LiAgV2Te3 (No. 186) (temperature: 300) was studied in DFT (r2SCAN), where its τ_4ph⁻¹/τ_tot⁻¹ for heat-carrying modes (r2SCAN-BTE, T = 300 K) equals 10.5 % and its mean free path above which phonons carry half of the heat at room temperature (Boltzmann transport, r²SCAN) equals 31.1 nm.
ScMo(BO3)2 (R-3) (temperature: 300) was studied in DFT (r2SCAN), where its τ_4ph⁻¹/τ_tot⁻¹ for heat-carrying modes (r2SCAN-BTE, T = 300 K) equals 3.4 % and its mean free path above which phonons carry half of the heat at room temperature (Boltzmann transport, r²SCAN) equals 53.8 nm.
TcIrSi3 (No. 60) (temperature: 300) was studied in DFT (r2SCAN), where its τ_4ph⁻¹/τ_tot⁻¹ for heat-carrying modes (r2SCAN-BTE, T = 300 K) equals 11.0 % and its mean free path above which phonons carry half of the heat at room temperature (Boltzmann transport, r²SCAN) equals 49.8 nm.